Calculated properties

formula & space group & functional & density of states effective mass for electrons [mₑ] & effective density of states in the conduction band at 300 K [cm⁻³] & energy difference between the first and second conduction bands [eV] & hole effective mass [mₑ] & valence-band density-of-states effective mass [mₑ] & effective density of states at the valence band edge at 300 K [cm⁻³] \\
\hline
AtCl$_{3}$Cs$_{4}$ & No. 65 & r2SCAN+rVV10 & 0.38 & 5.9e+18 & 0.38 & 2.7 & 5.3 & 3e+20 \\
BiCu$_{2}$O$_{2}$Se$_{2}$Y & No. 99 & r2SCAN & 0.25 & 3.1e+18 & 1.37 & 1.7 & 7.5 & 5.2e+20 \\